First-principles data

Within r²SCAN, BaCa2In6O12 (space group P-6) is found to have a highest polar longitudinal frequency of 618 cm-1. K3NaP2O6F2 (space group P-3m1) was studied in r²SCAN, where its highest polar longitudinal frequency equals 1223 cm-1. Within r²SCAN, Li5BiO5 (space group C2/m) is found to have a highest polar longitudinal frequency of 751 cm-1. Within r²SCAN and HSE06, CaN (space group C2/m) is found to have a highest polar longitudinal frequency of 523 cm-1. BaAl2(P2O7)2 (space group P-1) was studied in r²SCAN, where its highest polar longitudinal frequency equals 1314 cm-1. Within r²SCAN, La2Ti2SiO9 (space group C2/m) is found to have a highest polar longitudinal frequency of 1090 cm-1. Within r²SCAN, La2CuAlS5 (space group Cmc2_1) is found to have a highest polar longitudinal frequency of 443 cm-1. LiCoPO4 (space group Pnma) was studied in r²SCAN+U and HSE06, where its highest polar longitudinal frequency equals 1176 cm-1. ZnInAlSe4 (space group I-4) was studied in r²SCAN and r²SCAN+rVV10, where its highest polar longitudinal frequency equals 384 cm-1. BaSe3 (space group P-42_1m) was studied in r²SCAN and r²SCAN+rVV10, where its highest polar longitudinal frequency equals 254 cm-1. BaGaAlO4 (space group C2) was studied in r²SCAN, where its highest polar longitudinal frequency equals 893 cm-1. CaYAuTe3 (space group P2_1/m) was studied in r²SCAN and r²SCAN+rVV10, where its highest polar longitudinal frequency equals 201 cm-1. Within r²SCAN, Ho2O2(SO4) (space group C2/c) is found to have a highest polar longitudinal frequency of 1244 cm-1. triclinic CoV2O6 was studied in r²SCAN+U and HSE06, where its highest polar longitudinal frequency equals 1024 cm-1. In2S3 (space group Cc) was studied in r²SCAN and r²SCAN+rVV10, where its highest polar longitudinal frequency equals 376 cm-1. Within r²SCAN, NaIO3 (space group Pnma) is found to have a highest polar longitudinal frequency of 831 cm-1. Within r²SCAN and HSE06, PdPtF6 (space group R-3) is found to have a highest polar longitudinal frequency of 633 cm-1. Within r²SCAN, ZnO (space group P6_3mc) is found to have a highest polar longitudinal frequency of 561 cm-1. In the lab, ZnO (phase not stated) shows a zone-centre LO phonon of 72 meV, or 581 cm⁻¹ (single crystal, 4.2 K, replica spacing in Li-diffused sample, photoluminescence phonon replicas). Within r²SCAN and r²SCAN+rVV10, MoTeSe (space group R3m) is found to have a highest polar longitudinal frequency of 325 cm-1. Within r²SCAN+U and HSE06, FeGa2F9 (space group P-3m1) is found to have a highest polar longitudinal frequency of 701 cm-1. PrAlO3 (space group Pm-3m) was studied in r²SCAN, where its highest polar longitudinal frequency equals 766 cm-1. Hf2ZrNi4Sb4 (space group I-42m) was studied in r²SCAN, where its highest polar longitudinal frequency equals 258 cm-1. Cd4Te3S (space group Pmm2) was studied in r²SCAN and r²SCAN+rVV10, where its highest polar longitudinal frequency equals 274 cm-1. V5W3O20 (space group P1) was studied in r²SCAN+U and HSE06, where its highest polar longitudinal frequency equals 1062 cm-1.